First-principles data

1. Y₆SbAs₃Se₂ in #12: r2SCAN+rVV10 resistivity times mean free path along worst axis 25.3 ×10⁻¹⁶ Ω m²